First-principles data

[PBEsol+D3] InAlAsBi (Pmm2): cell volume V (4 atoms) = 118.9 Å³, volume per atom = 29.72 Å³
[rVV10] Pb2SeCTe5 (P3m1): cell volume V = 272.1 Å³, number of atoms in the cell = 9, volume per atom = 30.24 Å³
[DFT (r2SCAN)] Ta5Mo (C2/m): cell volume V (12 atoms) = 211.1 Å³
[DFT (r2SCAN)] W4Fe11Al5 (I4/m): cell volume V = 509.6 Å³, number of formula units Z = 2, volume per atom = 12.74 Å³
[DFT (r2SCAN)] Th4C3As (R-3m): cell volume V (hexagonal axes, 24 atoms) = 510.7 Å³
[r²SCAN+rVV10] Ca2Pt3Au (R-3m): cell volume V (hexagonal axes) = 341.4 Å³, number of formula units Z = 3, volume per atom = 18.97 Å³
[DFT (r2SCAN)] Ti4TaN4 (I4/m): cell volume V (Z = 2) = 191.2 Å³, volume per atom = 10.62 Å³
[r²SCAN+rVV10] Cs4AsI (P2_1/m): cell volume V = 563.3 Å³, number of formula units Z = 2
[r²SCAN+rVV10] La4IrSe3 (Cmmm): cell volume V (Z = 2) = 452.2 Å³
[PET-MAD-S 1.6 (machine-learned potential)] Rb2ThSnS4 (P2/m): cell volume V (Z = 1) = 237.4 Å³
[DFT (r2SCAN)] LaTa2Fe9 (R-3m): cell volume V (hexagonal axes) = 514.1 Å³, number of formula units Z = 3, volume per atom = 14.28 Å³
[r²SCAN+rVV10] SrBa2Br5Cl (Cm): cell volume V = 633.3 Å³, number of formula units Z = 2
[hybrid DFT (HSE06)] Cs2SeS2 (Cmc2_1): cell volume V = 733.8 Å³, number of formula units Z = 4
[DFT (LDA)] KSF (K2SiF6) (Fm-3m): cell volume V (36 atoms) = 472.0 Å³
[r²SCAN+rVV10] Pb2Sn2S3Se (R-3m): cell volume V (hexagonal axes) = 620.2 Å³, number of atoms in the cell = 24
[DFT (r2SCAN)] GdMn2 (R-3m): cell volume V (hexagonal axes, Z = 6) = 356.4 Å³
[DFT (r2SCAN)] LaUZn2Sb2O2 (P4mm): cell volume V = 166.7 Å³, number of formula units Z = 1
[rev-vdW-DF2] Cr2OTeCl2 (Pmm2): cell volume V = 134.1 Å³, number of formula units Z = 1, volume per atom = 22.35 Å³
[r²SCAN+SOC] NbW2Al (I4_1/amd): cell volume V = 516.1 Å³, number of formula units Z = 8
[DFT-PBEsol] Ti2VCN2 (I4mm): cell volume V (12 atoms) = 110.2 Å³
[DFT (r2SCAN)] YCo3P2 (C2/m): cell volume V = 463.7 Å³, number of atoms in the cell = 36
[DFT-PBEsol] rhombohedral trinickel carbide: cell volume V (hexagonal axes, 24 atoms) = 227.6 Å³
[DFT (r2SCAN)] Sc2O2Se (Pnma): cell volume V = 309.2 Å³, number of formula units Z = 4, volume per atom = 15.46 Å³
[rVV10] VSnPtSe6 (Cm): cell volume V (18 atoms) = 421.7 Å³